At the r2SCAN+rVV10 level, C$_{10}$H$_{10}$Cu$_2$O$_{12}$ in P2$_1$/c shows an electron effective mass m$_n$* (density of states) of 9.6 m_e, an effective density of states for electrons at T = 300 K of 7.4e+20 per cm³, an E(next same-spin CB) − E(lowest CB) of 0.00 eV, a m$_h$ of 32 m_e, a hole density-of-states effective mass of 17 m_e and a valence band effective density of states N$_v$ at 300 K of 1.7e+21 per cm³. At the CAM-B3LYP level, Cu$_2$SiO$_3$ in Cmc2$_1$ ((100) in-plane biaxial strain of +1.6%, no out-of-plane cell relaxation) shows a computed minimum vertical band gap of 5.923 eV. At the DFT-r2SCAN level, NaAu$_3$Ge in Pa$\bar{3}$ shows an imaginary part of the interband dielectric function at 0.5 eV of 74, an imaginary part of the interband dielectric function at 0.75 eV of 70, an imaginary part of the interband dielectric function at 1 eV of 51, an imaginary part of the interband dielectric function at 1.25 eV of 46, an imaginary part of the interband dielectric function at 1.5 eV of 35 and an imaginary part of the interband dielectric function at 2 eV of 23. According to DFT-r2SCAN, Rh2GeSb in Pmc21 has an elastic stiffness constant C$_{44}$ of 85.4 GPa, an elastic stiffness constant C$_{55}$ of 99.5 GPa and an elastic stiffness constant C$_{66}$ of 77.4 GPa. According to DFT-r2SCAN, Mo$_2$Rh in I4/mmm has an elastic stiffness constant C$_{11}$ of 568 GPa, an elastic stiffness constant C$_{12}$ of 89.0 GPa, an elastic stiffness constant C$_{13}$ of 183 GPa, an elastic stiffness constant C$_{33}$ of 473 GPa, an elastic stiffness constant C$_{44}$ of 75.4 GPa and an elastic stiffness constant C$_{66}$ of 10.8 GPa. At the r2SCAN+rVV10 level, Y$_6$NiSb$_2$ in P$\bar{6}$2m shows a normalized volume derivative of the magnetic moment, (V/M)(dM/dV) of 0.23 and a modulus of hydrostatic compression of 66.0 GPa. At the DFT-PBEsol level, TaMoSi in P-62m (remark: without LO-TO splitting) shows a maximum zone-center phonon frequency (no LO-TO splitting) of 468 cm-1. At the MN15 level, Ge$_4$SPoTe$_2$ in Fmm2 (under biaxial strain of +2.4% in the (001) plane) shows a computed electronic band gap of 1.88 eV. According to r2SCAN + spin-orbit coupling, Sr$_4$Bi$_2$O in I4mm (remark: The undoped crystal's own electrons and holes change the coefficient by 10 μV/K or more up to 10¹⁸ per cm³ at 900 K, and the second set's often at heavier doping and lower temperature too. Those values hang on the gap, and on giving electrons and holes the same relaxation time. r2SCAN usually makes a gap too narrow. HSE06 gives these bands a gap of 0.88 eV) has a σ$_a$/τ (undoped, 600 K) of 0.0025 ×10¹⁸ per Ω m s, a σ$_a$/τ (undoped, 900 K) of 0.054 ×10¹⁸ per Ω m s, an undoped conductivity σ along lattice vector c divided by scattering time τ at 600 K of 0.00059 ×10¹⁸ per Ω m s and an undoped conductivity σ along lattice vector c divided by scattering time τ at 900 K of 0.014 ×10¹⁸ per Ω m s. According to DFT-r2SCAN, Ca$_3$SbBO$_3$ in P6$_3$/mmc (at T = 300 K) has a grain-interior phonon thermal conductivity parallel to a at 100 nm grain size of 2.1 W/(m K), a phonon thermal conductivity in the b direction inside one 100 nm grain of 2.1 W/(m K) and an intragrain lattice thermal conductivity along c for a grain size of 100 nm of 1.8 W/(m K). According to DFT-r2SCAN, InVO4 in Cmcm has an α$_V$/3 at 1000 K of 6.5 ppm/K and an α$_V$/3 at 1300 K of 6.6 ppm/K. According to r2SCAN+rVV10, Sb$_2$AsP in Pm has a n(As 4p) per atom summed over filled states of 3.5, an occupied As 4p band center relative to the Fermi level of -3.89 eV, a n(P 3p) per atom summed over filled states of 3.6 and an occupied P 3p band center relative to the Fermi level of -3.88 eV.